Crystal  System  Theory  Remark  Full width at half maximum of the emission band at room temperature for electron capture at charge +1 [eV]
Rh2O3(II)-type Ga2O3  erbium replacing gallium (ErGa)  r2SCAN with HSE06 band edges  further charges may be stable  0.72